Formula; Space group; Functional; Result
CsCl-type TiAu; -; r²SCAN; unit cell volume (2 atoms) 34.60 Å³
tetragonal Mg2Sc2Pd3Pt9; I4/mmm; GGA-PBEsol; "unit cell volume 485.3 Å³; number of atoms in the cell 32"
tetragonal ScTaMnCo; P4mm; GGA-PBE; unit cell volume (Z = 1) 59.42 Å³
tetragonal Ba2ZrS4; I4/mmm; r2SCAN+rVV10; cell volume V (14 atoms) 387.7 Å³
monoclinic La4BiPSe2; P2/m; r2SCAN+rVV10; unit-cell volume (8 atoms) 240.4 Å³
tetragonal Mg4AlSn; P4/mmm; HSE; "unit cell volume 150.9 Å³; number of atoms in the cell 6"
monoclinic La6Ir2O; P21/c; r²SCAN; "cell volume 499.3 Å³; number of atoms in the cell 18"
hexagonal RaIrNiSe6; P-6m2; GGA-PBEsol; "unit cell volume 228.8 Å³; number of atoms in the cell 9; volume per atom 25.42 Å³"
chrysoberyl (beryllium aluminium oxide); -; r²SCAN; "cell volume V (28 atoms) 227.6 Å³; volume per atom 8.130 Å³"
hexagonal ZrBeSi; P63/mmc; r²SCAN; "cell volume (Z = 2) 87.18 Å³; volume per atom 14.53 Å³"
Sr3MgCd3La; I4/mmm; GGA-PBEsol; cell volume V (Z = 4) 998.8 Å³
orthorhombic Al2S2Se; Imm2; PET-OMAD-S (machine-learned potential); cell volume V (Z = 2) 221.8 Å³
cubic LiGaGe; F-43m; vdW-DF-C09; "cell volume V (12 atoms) 217.1 Å³; volume per atom 18.09 Å³"
trigonal W2MoReS8; P3m1; rVV10; "unit cell volume 222.3 Å³; number of formula units Z 1; volume per atom 18.53 Å³"
Nd2ReC2; Pnma; r²SCAN; volume of the unit cell (Z = 4) 366.6 Å³
SrAl12O19; P63/mmc; r²SCAN; "unit cell volume 589.4 Å³; number of atoms in the cell 64"
W2VSi2Ge; Cmmm; r2SCAN+D3(BJ); cell volume V (12 atoms) 168.4 Å³
orthorhombic TaNbAu3; Cmcm; r²SCAN; "unit cell volume (Z = 4) 348.2 Å³; volume per atom 17.41 Å³"
tetragonal Li2CaOSe; P4/mmm; GGA-PBEsol; volume of the conventional unit cell (5 atoms) 75.78 Å³
tetragonal Ti2Bi; I4/mmm; GGA-PBEsol; "unit-cell volume 237.0 Å³; number of formula units Z 4; volume per atom 19.75 Å³"
B2 ruthenium monosilicide; -; GGA-PBEsol; "conventional cell volume 24.64 Å³; number of formula units Z 1"
tetragonal indium orthovanadate; I41/a; PET-OMAD-S+D3(BJ) (machine-learned potential); conventional cell volume (Z = 4) 257.1 Å³
Si2O3(SO4); C2; GGA-PBE; "conventional cell volume 307.0 Å³; number of atoms in the cell 20"
triclinic Tl2SrPuCl8; P-1; r2SCAN+U; "unit cell volume 415.4 Å³; number of atoms in the cell 12"
triclinic Na2MoF8; P1; r²SCAN; "cell volume 139.5 Å³; number of atoms in the cell 11"
rhombohedral SnGeTe2; R-3m; r2SCAN+rVV10; "unit cell volume (hexagonal axes) 347.0 Å³; number of atoms in the cell 12"
MgNbVO2F8; Cm; rVV10; cell volume V (Z = 2) 392.1 Å³
orthorhombic CoCu3; Cmcm; MEAM (force field); "unit cell volume (16 atoms) 188.1 Å³; volume per atom 11.76 Å³"
MgCoSiO4 olivine; -; r2SCAN+U; "cell volume V (Z = 4) 293.2 Å³; volume per atom 10.47 Å³"
tetragonal MgPt2; I41/amd; r²SCAN; "unit cell volume 368.6 Å³; number of atoms in the cell 24"
trigonal Pu2O2Se; P-3m1; r²SCAN; unit cell volume (Z = 1) 93.63 Å³
rhombohedral Zr3Mo2; R-3m; GGA-PBEsol; "volume of the unit cell (hexagonal axes) 284.5 Å³; number of atoms in the cell 15"